Simulation summary

TiFeTe in F-43m
functional: HSE06
unit cell volume: 194.2 Å³
number of atoms in the cell: 12

YMg$_{2}$ in Fd$\bar{3}$m, #227
functional: r2SCAN
unit cell volume: 625.2 Å³
number of formula units Z: 8
volume per atom: 26.05 Å³

InBi$_{2}$Te$_{4}$ in R$\bar{3}$m, #166
functional: r2SCAN+rVV10
unit cell volume (hexagonal axes): 699.1 Å³
number of atoms in the cell: 21

Mo3WGe8 in Immm
functional: PET-OMAD-S (machine-learned potential)
unit cell volume: 355.8 Å³
number of atoms in the cell: 24

Ta$_{2}$Ag$_{2}$P$_{3}$Cl$_{3}$ in Amm2, #38
functional: PBE
unit cell volume (20 atoms): 396.1 Å³

PtSnSe4 in C2/m
functional: optPBE-vdW
unit cell volume (Z = 2): 306.4 Å³

HfAl$_{2}$BaO$_{6}$ in P4/mmm, #123
functional: LAK
unit cell volume: 106.0 Å³
number of atoms in the cell: 10

rutile (titanium dioxide)
functional: PET-MAD-S 1.6+D3(BJ) (machine-learned potential)
unit cell volume (6 atoms): 61.87 Å³

Ga$_{2}$GeSb$_{2}$Te$_{7}$ in P$\bar{3}$m1, #164
functional: rVV10
unit cell volume (12 atoms): 369.1 Å³

SbGaN$_{2}$ in R3m, #160
functional: r2SCAN-L
remark: doubtful: it relaxed to a cell whose proportions differ from the given one's by over 8%
unit cell volume (hexagonal axes, 24 atoms): 376.5 Å³
volume per atom: 15.69 Å³

MnZrGe in I4/mmm, #139
functional: r2SCAN
unit cell volume: 210.9 Å³
number of atoms in the cell: 12
volume per atom: 17.57 Å³

Nb$_{7}$TaC$_{4}$N$_{4}$ in C2, #5
functional: MACE-MPA-0 (machine-learned potential)
unit cell volume: 361.7 Å³
number of formula units Z: 2

InS8Sb2Y in C2/m
functional: r2SCAN+D3(BJ)
unit cell volume: 568.1 Å³
number of atoms in the cell: 24

BeGeCTe in I2$_{1}$2$_{1}$2$_{1}$, #24
functional: PET-MAD-S 1.6 (machine-learned potential)
unit cell volume (16 atoms): 268.1 Å³

Ga$_{2}$MoTi$_{3}$ in P2/m, #10
functional: BEEF-vdW
unit cell volume: 95.08 Å³
number of atoms in the cell: 6

NbPdZn2 in Fm-3m
functional: r2SCAN
unit cell volume: 238.2 Å³
number of atoms in the cell: 16

cerium oxytelluride (Ce$_{2}$O$_{2}$Te) in I4/mmm, #139
functional: r2SCAN
unit cell volume (Z = 2): 215.8 Å³

Ba2PaSb3 in C2/m
functional: r2SCAN+rVV10
unit cell volume (Z = 4): 907.9 Å³

V$_{3}$B$_{2}$ in Cmcm, #63
functional: PBEsol
unit cell volume: 205.7 Å³
number of formula units Z: 4
volume per atom: 10.28 Å³

B1 silicon carbide
functional: PW91
unit cell volume: 67.98 Å³
number of atoms in the cell: 8

AlInNa$_{2}$Se$_{4}$ in I$\bar{4}$, #82
functional: r2SCAN+rVV10
unit cell volume: 439.0 Å³
number of formula units Z: 2

SrGe2S5 in Fd-3m
functional: r2SCAN+rVV10
unit cell volume: 3155 Å³
number of atoms in the cell: 128
volume per atom: 24.65 Å³

WTaCSi in R3m, #160
functional: PBE
unit cell volume (hexagonal axes, Z = 3): 164.1 Å³

Th7Ni3 in P63mc
functional: r2SCAN
unit cell volume: 518.0 Å³
number of formula units Z: 2
volume per atom: 25.90 Å³

Cu2CdGeSe4 in C2
functional: PBEsol
unit cell volume: 364.7 Å³
number of atoms in the cell: 16

Ca$_{3}$Ba$_{2}$Si$_{4}$ in C2/m, #12
functional: r2SCAN
unit cell volume (36 atoms): 1067 Å³
volume per atom: 29.64 Å³

BiCdFeSr in I4/mmm, #139
functional: MACE-MPA-0 (machine-learned potential)
unit cell volume: 434.1 Å³
number of formula units Z: 4

fluorite-type strontium chloride
functional: rSCAN
unit cell volume: 340.5 Å³
number of atoms in the cell: 12

Al$_{2}$GaSc$_{3}$N$_{6}$ in Cm, #8
functional: PET-MAD-S 1.6+D3(BJ) (machine-learned potential)
unit cell volume: 287.2 Å³
number of formula units Z: 2

MoHfO$_{5}$ in Pbcn, #60
functional: r2SCAN+rVV10
unit cell volume: 651.8 Å³
number of formula units Z: 8

GaAuTeSe in I2$_{1}$2$_{1}$2$_{1}$, #24
functional: PET-OMat-S (machine-learned potential)
unit cell volume (16 atoms): 454.2 Å³

AgRe in Cmmm, #65
functional: PET-OMat-S (machine-learned potential)
unit cell volume: 65.28 Å³
number of atoms in the cell: 4
volume per atom: 16.32 Å³